{"formula": "CaLaIrO6", "sg": "P-31c", "xc": "r²SCAN", "E_coh with spin-orbit coupling [eV per atom]": 5.34}
{"formula": "LaOsSi3", "sg": "I4mm, tetragonal", "case": "(001) in-plane biaxial strain of -2%", "xc": "HSE06", "average volume per atom [A^3/atom]": 18}